r2SCAN predicts that VFeCu (Cmcm) has an average interband ε₂ between 800 and 2500 nm of 36.
r2SCAN gives AuNi4Y2As3 (#115) an average interband ε₂ between 800 and 2500 nm of 31.
r2SCAN predicts that Y5In (P4/mmm) has an average interband ε₂ between 800 and 2500 nm of 27.
r2SCAN gives Ru2FeW (#123) an average interband ε₂ between 800 and 2500 nm of 57.
r2SCAN gives GaMn2Ge (#107) an average interband ε₂ between 800 and 2500 nm of 32.
r²SCAN+rVV10 predicts that Ca3YSb2 (Immm) has an average interband ε₂ between 800 and 2500 nm of 5.8.
r2SCAN gives Sn2Ru2LaCa (#99) an average interband ε₂ between 800 and 2500 nm of 20.
r2SCAN gives ScHfCS (P-3m1) an average interband ε₂ between 800 and 2500 nm of 15.
r2SCAN gives CuRuTi4 (#123) an average interband ε₂ between 800 and 2500 nm of 36.
r²SCAN+rVV10 predicts that Bi2Sc2BaS (#123) has an average interband ε₂ between 800 and 2500 nm of 14.
r2SCAN predicts that Zr2Hf (#189) has an average interband ε₂ between 800 and 2500 nm of 40.
r2SCAN predicts that PtUGe (#44) has an average interband ε₂ between 800 and 2500 nm of 32.
r2SCAN gives SnAu3Ba2 (#44) an average interband ε₂ between 800 and 2500 nm of 25.
r2SCAN predicts that RhNi3Sc2 (#166) has an average interband ε₂ between 800 and 2500 nm of 48.
r2SCAN gives FeY2B10 (#55) an average interband ε₂ between 800 and 2500 nm of 9.6.
r2SCAN predicts that Ga3MnLa (#119) has an average interband ε₂ between 800 and 2500 nm of 29.
r2SCAN predicts that Ni4EuB (#191) has an average interband ε₂ between 800 and 2500 nm of 43.
r²SCAN+rVV10 predicts that La7GaBi2N2 (I4/mmm) has an average interband ε₂ between 800 and 2500 nm of 22.
r2SCAN predicts that Pt3Co (#123) has an average interband ε₂ between 800 and 2500 nm of 56.
r2SCAN predicts that Ti3PtN (Cmcm) has an average interband ε₂ between 800 and 2500 nm of 41.
r2SCAN predicts that Au2Pd8B (#44) has an average interband ε₂ between 800 and 2500 nm of 46.
r2SCAN gives OsZrP (#62) an average interband ε₂ between 800 and 2500 nm of 17.
r2SCAN predicts that Ga3MoMg2 (#63) has an average interband ε₂ between 800 and 2500 nm of 17.
r2SCAN predicts that BiPd5Te (#123) has an average interband ε₂ between 800 and 2500 nm of 27.